DFT results

r2SCAN+U predicts that AgNiAlF$_{6}$ (space group P-31c) (at 300 kelvin) has a frequency at 50% cumulative lattice thermal conductivity for 100 nm grains of 62 cm^-1 and a frequency at 90% cumulative lattice thermal conductivity for 100 nm grains of 252 cm^-1.

r2SCAN+rVV10 gives RbGdS$_{2}$ (space group R-3m) (at 300 kelvin) a frequency at 50% cumulative lattice thermal conductivity for 100 nm grains of 63 cm^-1 and a frequency at 90% cumulative lattice thermal conductivity for 100 nm grains of 116 cm^-1.

r2SCAN+U predicts that BiCrGeO$_{6}$ (space group P4$_{2}$nm) (at 600 kelvin) has a frequency at 50% cumulative lattice thermal conductivity for 100 nm grains of 93 cm^-1 and a frequency at 90% cumulative lattice thermal conductivity for 100 nm grains of 237 cm^-1.

r2SCAN+rVV10 gives BaSr$_{3}$Bi$_{2}$O (space group I4mm) (at 300 kelvin) a frequency at 50% cumulative lattice thermal conductivity for 100 nm grains of 50 cm^-1 and a frequency at 90% cumulative lattice thermal conductivity for 100 nm grains of 136 cm^-1.

r²SCAN gives Y$_{2}$RhSbO$_{7}$ (space group Imma) (at 300 kelvin) a frequency at 50% cumulative lattice thermal conductivity for 100 nm grains of 83 cm^-1 and a frequency at 90% cumulative lattice thermal conductivity for 100 nm grains of 256 cm^-1.

r2SCAN+U predicts that Ca$_{2}$MnGaO$_{5}$ (space group Pnma) (at 300 kelvin) has a frequency at 50% cumulative lattice thermal conductivity for 100 nm grains of 82 cm^-1 and a frequency at 90% cumulative lattice thermal conductivity for 100 nm grains of 343 cm^-1.

r²SCAN predicts that Sr2SmSbO6 (space group P21/c) (at 300 K) has a frequency at 50% cumulative lattice thermal conductivity for 100 nm grains of 68 cm^-1 and a frequency at 90% cumulative lattice thermal conductivity for 100 nm grains of 218 cm^-1.

r²SCAN gives GaCu$_2$TbSr$_2$O$_7$ (space group Ima2, no. 46) (temp. 300 K) a frequency at 50% cumulative lattice thermal conductivity for 100 nm grains of 76 cm^-1 and a frequency at 90% cumulative lattice thermal conductivity for 100 nm grains of 389 cm^-1.